Simulation summary

Cu$_{2}$ZnGeTe$_{3}$S in Cm by r²SCAN+rVV10 -> band centre from the Fermi level (filled shells, S 3p) -4.64 eV
SnBi$_{2}$Se in P2$_{1}$/m by r²SCAN+rVV10 -> band centre from the Fermi level (filled shells, Bi 6p) -2.81 eV, electrons per atom (filled shells, Se 4p) 4.5, band centre from the Fermi level (filled shells, Se 4p) -3.33 eV
BaCeNiSe$_{4}$ in P2$_{1}$/m by r²SCAN+rVV10 -> band centre from the Fermi level (filled shells, Ni 3d) -2.50 eV, electrons per atom (filled shells, Se 4p) 4.7, band centre from the Fermi level (filled shells, Se 4p) -2.71 eV
Zr$_{2}$GaSb$_{3}$ in P-4m2 by DFT (r2SCAN) -> band centre from the Fermi level (filled shells, Sb 5s) -9.36 eV, electrons per atom (filled shells, Sb 5p) 3.4, band centre from the Fermi level (filled shells, Sb 5p) -2.80 eV
Na$_{3}$NpV$_{2}$Se$_{6}$ in C2/m by DFT (r2SCAN) -> band centre from the Fermi level (filled shells, Se 4p) -2.75 eV